DFT results

- tetragonal HfZr<sub>3</sub>H<sub>8</sub> (space group I4/mmm, no. 139): PET-OMAD-S (machine-learned potential) volume of the unit cell 211.5 Å³, number of formula units Z 2, volume per atom 8.813 Å³
- orthorhombic IrCuC<sub>4</sub> (space group Cmmm, no. 65): N12 unit cell volume (Z = 2) 128.6 Å³
- monoclinic AlGaSSe<sub>2</sub> (space group Cm, no. 8): DFT (LDA) unit cell volume 213.2 Å³, number of atoms in the cell 10
- tetragonal Ni<sub>2</sub>InAuSn<sub>2</sub> (space group P-4m2, no. 115): DFT-HSE06 volume of the conventional unit cell (6 atoms) 112.6 Å³, volume per atom 18.76 Å³
- trigonal Pt<sub>2</sub>InS<sub>3</sub> (space group P-3m1, no. 164): DFT-r2SCAN unit-cell volume (Z = 2) 233.9 Å³
- orthorhombic NaRh<sub>2</sub>As<sub>2</sub> (space group Pnma, no. 62): r2SCAN+rVV10 conventional cell volume (Z = 4) 392.6 Å³
- Pb2Sn2SeSTe2 (space group P2/m, monoclinic): DFT (LDA) unit cell volume (8 atoms) 224.4 Å³
- rhombohedral Hf<sub>3</sub>NbC<sub>4</sub> (space group R-3m, no. 166): DFT-r2SCAN unit cell volume (hexagonal axes, 24 atoms) 291.6 Å³
- Ti2Ru6B (space group Fm-3m): SevenNet-0 (machine-learned potential) volume of the conventional unit cell (36 atoms) 496.7 Å³, volume per atom 13.80 Å³
- cubic Rb<sub>3</sub>SeF (space group Pm-3m, no. 221): r2SCAN+rVV10 volume of the unit cell 151.0 Å³, number of atoms in the cell 5
- tetragonal ScAu<sub>6</sub>Zn (space group P4/mmm, no. 123): DFT-r2SCAN unit cell volume (Z = 1) 139.8 Å³
- cubic Y<sub>4</sub>Ni<sub>3</sub>PtSb<sub>4</sub> (space group P-43m, no. 215): SevenNet-l3i5 (machine-learned potential) unit-cell volume (Z = 1) 265.7 Å³
- trigonal CsSc<sub>2</sub>O<sub>2</sub>N (space group P-3m1, no. 164): r2SCAN+rVV10 conventional cell volume (6 atoms) 85.68 Å³
- tetragonal Ba<sub>2</sub>Mg (space group I4/mmm, no. 139): DFT (LDA) (remark: doubtful: it relaxed to a cell whose proportions differ from the given one's by over 8%) volume of the conventional unit cell (6 atoms) 244.6 Å³, volume per atom 40.77 Å³
- monoclinic tantalum diarsenide (space group C2/m, no. 12): MACE-MPA-0 (machine-learned potential) unit cell volume 218.8 Å³, number of formula units Z 4, volume per atom 18.24 Å³
- tetragonal Mg<sub>4</sub>LaZn<sub>3</sub> (space group P4/mmm, no. 123): r2SCAN+SOC cell volume (Z = 1) 179.4 Å³
- rhombohedral CdAl<sub>4</sub>Sb<sub>4</sub>Te (space group R3m, no. 160): DFT-PBEsol unit cell volume (hexagonal axes) 905.9 Å³, number of atoms in the cell 30
- tetragonal In<sub>3</sub>Al<sub>2</sub>N<sub>5</sub> (space group I-4m2, no. 119): DFT (LDA) volume of the unit cell 260.8 Å³, number of formula units Z 2
- trigonal Mn<sub>2</sub>O<sub>3</sub>(TeO<sub>3</sub>) (space group P31m, no. 157): DFT-PBE unit cell volume (Z = 1) 103.7 Å³
- monoclinic AlIn<sub>2</sub>GaN<sub>4</sub> (space group Cm, no. 8): GFN1-xTB (tight binding) cell volume V 236.7 Å³, number of formula units Z 2
- monoclinic SrZnInGa<sub>2</sub> (space group C2, no. 5): r2SCAN+rVV10+SOC conventional cell volume (Z = 2) 218.8 Å³
- trigonal tungsten(IV) sulfide (space group P-3m1, no. 164): rev-vdW-DF2 volume of the unit cell (Z = 1) 53.45 Å³
- tetragonal K<sub>2</sub>SCl<sub>4</sub> (space group I4/mmm, no. 139): DFT-r2SCAN unit cell volume 410.6 Å³, number of formula units Z 2
- rhombohedral Ag<sub>3</sub>ScZrTe<sub>5</sub> (space group R3m, no. 160): r2SCAN+rVV10 cell volume (hexagonal axes) 801.9 Å³, number of atoms in the cell 30
- triclinic Fe<sub>8</sub>Pt<sub>6</sub>CoPd (space group P-1, no. 2): PET-OMat-S (machine-learned potential) conventional cell volume (Z = 1) 218.6 Å³, volume per atom 13.66 Å³
- orthorhombic TiFe<sub>2</sub>Si<sub>3</sub> (space group Cmmm, no. 65): MS-B86bl cell volume (Z = 2) 167.3 Å³
- 1T-titanium disulphide (space group P-3m1, no. 164): LAK conventional cell volume 62.19 Å³, number of formula units Z 1
- monoclinic copper diphosphide (space group P2<sub>1</sub>/c, no. 14): DFT-PBEsol unit-cell volume 187.1 Å³, number of atoms in the cell 12, volume per atom 15.59 Å³
- orthorhombic Al<sub>5</sub>As<sub>4</sub>Sb (space group Imm2, no. 44): PET-MAD-S 1.6 (machine-learned potential) unit cell volume 482.9 Å³, number of formula units Z 2
- InSb3Se6 (space group R3m): vdW-DF-C09 unit cell volume (hexagonal axes, Z = 3) 795.5 Å³
- Cr2O3 (space group R-3c): rigid-ion Morse (force field) volume of the conventional unit cell (hexagonal axes, Z = 6) 294.6 Å³, volume per atom 9.819 Å³
- tetragonal Ir<sub>3</sub>Cu (space group P4/mmm, no. 123): DFT-HSE06 unit cell volume 54.06 Å³, number of atoms in the cell 4